DFT results

When MgCu₈Sn₃ in P3m1, no. 156 is calculated with DFT-r2SCAN, the formation energy relative to the convex hull is 80 meV/atom, the crystal binding energy relative to isolated atoms is 3.53 eV atom⁻¹, the total DOS at the Fermi energy is 0.27 per eV per atom, the bare Sommerfeld coefficient is 7.8 mJ/(mol K²), the D_calc is 8.29 g/cm^3 and the formation energy with SOC is 0.024 eV atom⁻¹.
We ran PBEsol+DMFT on PdCo2PtGe2 in Amm2 (at 3 GPa) and found that its Sommerfeld coefficient γ is 29.286 mJ/(mol K²).
We ran PBEsol+DMFT at 600 K with a fixed double counting on CoRh₂ in Cm, no. 8 and found that its percentage of magnetic-ion-derived states at the poorer edge of the DMFT gap E_g, reported as 0 if E_g is zero or set by a wide band is 0.00 % and its electronic heat capacity coefficient by DMFT is 32.52 mJ/(mol K²).
When Remeika phase Sm₃Ir₄Sn₁₃ is calculated with DFT-r2SCAN (remark: 4f levels left out), the formation energy relative to the convex hull is 0.0 meV/atom, the total DOS at the Fermi energy is 0.34 per eV per atom, the bare Sommerfeld coefficient is 16.0 mJ/(mol K²), the D_calc is 9.97 g/cm^3 and the formation energy with SOC is -0.509 eV atom⁻¹.